Computed values

HfSc₃C₂ in #164 by r2SCAN meta-GGA → unit cell volume (Z = 4) 412.8 Å³